Simulation summary

WRu3 in I4/mmm by r2SCAN => electric field gradient (EFG) V$_{zz}$ at tungsten nuclei -2.19 ×10²¹ V/m², W-site field-gradient asymmetry parameter 0.00